[derived from displacements and Berry phases for the dielectric response (r2SCAN)] YCrWO6 (P312): lowest polar phonon frequency = 123 cm⁻¹